formula; symmetry; functional; remark; result
HfNbO4; P2_1/c; PBEsol; -; "unit cell volume 144.3 Å³; number of formula units Z 2"
InHCl2; P21/m; rev-vdW-DF2; -; "cell volume 209.9 Å³; number of atoms in the cell 8"
AlGa3N4; Amm2; HSE06; -; "cell volume V (16 atoms) 185.8 Å³; volume per atom 11.61 Å³"
Ba5Bi2O2; C2/m; r2SCAN; -; "cell volume V 574.0 Å³; number of atoms in the cell 18; volume per atom 31.89 Å³"
Sr2YBiSe5; C2/m; r2SCAN; -; "unit cell volume (Z = 4) 1131 Å³; volume per atom 31.41 Å³"
Au2GeSb; Pmmn; PET-MAD-S 1.6 (machine-learned potential); -; "cell volume V 172.6 Å³; number of atoms in the cell 8"
TaNbRu6; P4/mmm; PET-OMAD-S (machine-learned potential); -; "unit-cell volume 114.2 Å³; number of formula units Z 1"
ScSbSe3; P2_1/m; BEEF-vdW; -; "unit cell volume 285.6 Å³; number of formula units Z 2; volume per atom 28.56 Å³"
AgAs; P2_12_12_1; r2SCAN+rVV10; -; "unit cell volume 330.7 Å³; number of atoms in the cell 16; volume per atom 20.67 Å³"
V4C; I4_1/amd; r2SCAN; -; conventional cell volume (Z = 4) 235.8 Å³
YSc3Al2N6; P-3m1; PBE; -; volume of the unit cell (Z = 1) 131.9 Å³
CuO (copper(II) oxide); P4_2/mnm; PBEsol; -; "volume of the unit cell (Z = 4) 93.94 Å³; volume per atom 11.74 Å³"
bcc indium; -; r2SCAN; -; "cell volume 53.57 Å³; number of atoms in the cell 2; volume per atom 26.79 Å³"
NaScS2; R-3m; r2SCAN+rVV10; -; "volume of the unit cell (hexagonal axes) 237.0 Å³; number of atoms in the cell 12"
Ba2Cu2Cd2Te5; C2/m; HSE06; -; "unit cell volume 702.8 Å³; number of atoms in the cell 22"
Rb3AuPb4; Pmmn; r2SCAN; -; "unit-cell volume 664.2 Å³; number of formula units Z 2; volume per atom 41.51 Å³"
Ir3TeSe5; Cm; PBEsol; -; "unit cell volume 357.3 Å³; number of formula units Z 2"
W2Ag2CuAl3; P4mm; HSE12s+SOC; -; "cell volume 122.5 Å³; number of formula units Z 1"
Y5Sc3Bi6As2; R-3m; PBEsol; -; unit-cell volume (hexagonal axes, Z = 3) 1310 Å³
CsCl-type sodium fluoride; -; r2SCAN; -; "unit cell volume 21.80 Å³; number of formula units Z 1"
Cd2GeSiN4; I-4; r2SCAN; -; "unit-cell volume (16 atoms) 198.1 Å³; volume per atom 12.38 Å³"
Na3Li2SrNbNiAs4; P1; r2SCAN+rVV10; -; "unit cell volume 248.2 Å³; number of formula units Z 1; volume per atom 20.68 Å³"
HfWNiSi3; Pm; PBEsol; -; "unit cell volume 86.90 Å³; number of formula units Z 1"
In2S2Se; R-3m; rVV10; -; "unit cell volume (hexagonal axes, Z = 3) 362.3 Å³; volume per atom 24.15 Å³"
BaZn3In; I4mm; r2SCAN; -; "cell volume V 238.8 Å³; number of atoms in the cell 10"
Zr2FeGa8; P4/mmm; r2SCAN; -; "unit cell volume 181.1 Å³; number of atoms in the cell 11"
CaAg2Se2; P-3m1; PBEsol; -; "conventional cell volume (Z = 1) 111.2 Å³; volume per atom 22.23 Å³"
Mg3Zn2CdS3Se3; Cm; HSE06; -; "cell volume V (Z = 2) 571.7 Å³; volume per atom 23.82 Å³"
CoPd; Pmmm; PBEsol; -; cell volume (6 atoms) 76.19 Å³
PbZnSe2; I-42d; PBEsol; doubtful: it relaxed to a cell whose proportions differ from the given one's by over 8%; unit-cell volume (16 atoms) 409.6 Å³
CCl3F3Si; C2/m; HSE06+D3; -; cell volume (32 atoms) 703.4 Å³
CdHg4SSe4; Imm2; r2SCAN; -; unit cell volume (20 atoms) 573.9 Å³